r2SCAN run on rhombohedral BiMg2N (#166) finished: cell volume (hexagonal axes, 12 atoms) = 211.0 Å³, volume per atom = 17.58 Å³
PBE run on monoclinic NiPtGeSi (#11) finished: cell volume (Z = 2) = 116.8 Å³
rVV10 run on monoclinic CuSn2O2Cl2 (#12) finished: cell volume = 268.8 Å³, number of formula units Z = 2, volume per atom = 19.20 Å³
r2SCAN run on triclinic Mo8O15N (#2) finished: cell volume (Z = 2) = 527.0 Å³
r2SCAN run on tetragonal Sn2Ni2BaO7 (#139) (remark: not the ground state) finished: cell volume = 292.6 Å³, number of formula units Z = 2
PET-OMAD-S (machine-learned potential) run on monoclinic ZnCuS2 (#12) finished: cell volume (8 atoms) = 128.8 Å³
r2SCAN run on rhombohedral UCe6O12 (#148) finished: cell volume (hexagonal axes) = 899.5 Å³, number of formula units Z = 3
r2SCAN run on cubic Sc2O3 (Ia-3) finished: cell volume = 950.4 Å³, number of atoms in the cell = 80
PET-OMat-S (machine-learned potential) run on cubic NiMoSi (#216) finished: cell volume = 174.3 Å³, number of formula units Z = 4, volume per atom = 14.53 Å³
r2SCAN run on monoclinic Zr2NiS4 (#6) finished: cell volume = 135.9 Å³, number of formula units Z = 1
MS-PBEl run on orthorhombic Au4Pd6YCa (#71) finished: cell volume (Z = 2) = 447.2 Å³
PET-MAD-S 1.6 (machine-learned potential) run on tetragonal Ta2RhIrBa2F2 (#115) finished: cell volume (Z = 1) = 200.5 Å³, volume per atom = 25.06 Å³